Crystal  Symmetry  Method  Result
ScZr2P  Cmcm  r²SCAN  mean Bader charge (Sc) 1.28 e; mean Bader charge (Zr) 0.37 e; mean Bader charge (P) -2.02 e
HfFePtAl  F-43m  r²SCAN  mean Bader charge (Hf) 1.64 e; mean Bader charge (Fe) -0.60 e; mean Bader charge (Pt) -2.61 e; mean Bader charge (Al) 1.57 e
Lu₄AsS₃  I4/mmm  r²SCAN  mean Bader charge (Lu) 1.72 e; mean Bader charge (As) -1.95 e; mean Bader charge (S) -1.65 e
AlSnS₂  C2/c  r²SCAN+rVV10  mean Bader charge (Al) 2.34 e; mean Bader charge (Sn) 0.56 e; mean Bader charge (S) -1.45 e
GdYPt2Ga4  Amm2  r²SCAN  mean Bader charge (Gd) 1.57 e; mean Bader charge (Y) 1.72 e; mean Bader charge (Pt) -1.63 e; mean Bader charge (Ga) -0.01 e
Nd2B6O10(OH)4·H2O  C2/c  r²SCAN+rVV10  mean Bader charge (Nd) 2.31 e; mean Bader charge (H) 0.65 e; mean Bader charge (B) 2.43 e; mean Bader charge (O) -1.54 e
KAlMo₂O₈  P3̄m1  r²SCAN  mean Bader charge (K) 0.89 e; mean Bader charge (Al) 2.62 e; mean Bader charge (Mo) 2.76 e; mean Bader charge (O) -1.13 e
Y₄Ni₂Ag₅  P2/m  r²SCAN  mean Bader charge (Y) 1.63 e; mean Bader charge (Ni) -1.20 e; mean Bader charge (Ag) -0.83 e
Ta2MnPd8  C2/m  r²SCAN  mean Bader charge (Ta) 1.56 e; mean Bader charge (Mn) 0.93 e; mean Bader charge (Pd) -0.51 e
BaPbSn₂Se₄  P2/m  r²SCAN+rVV10  mean Bader charge (Ba) 1.40 e; mean Bader charge (Pb) 0.90 e; mean Bader charge (Sn) 0.95 e; mean Bader charge (Se) -1.05 e
Cs₂AgCdF₆  I4/mmm  r²SCAN  mean Bader charge (Cs) 0.92 e; mean Bader charge (Ag) 1.24 e; mean Bader charge (Cd) 1.50 e; mean Bader charge (F) -0.76 e
C8H7CoN3O2S2  P-1  r²SCAN+rVV10  mean Bader charge (Co) 1.34 e; mean Bader charge (C) 0.39 e; mean Bader charge (O) -0.94 e; mean Bader charge (N) -1.20 e; mean Bader charge (H) 0.10 e; mean Bader charge (S) 0.15 e
Fe₆Zn₂Al  C2/m  r²SCAN  mean Bader charge (Fe) -0.20 e; mean Bader charge (Zn) -0.08 e; mean Bader charge (Al) 1.34 e
Y5Al2  Ibam  r²SCAN  mean Bader charge (Y) 1.01 e; mean Bader charge (Al) -2.52 e
ZrTe₂I₂  C2/m  r²SCAN+rVV10  mean Bader charge (Zr) 1.81 e; mean Bader charge (Te) -0.36 e; mean Bader charge (I) -0.55 e
CaYAg₆  C2/m  r²SCAN  mean Bader charge (Ca) 1.38 e; mean Bader charge (Y) 1.70 e; mean Bader charge (Ag) -0.51 e